DFT results

RhLaCa2Sr (P4/mmm); r2SCAN; volume of the unit cell: 185.5 Å³; number of atoms in the cell: 5
bcc Sr; SevenNet-l3i5 (machine-learned potential); volume of the unit cell: 103.2 Å³; number of atoms in the cell: 2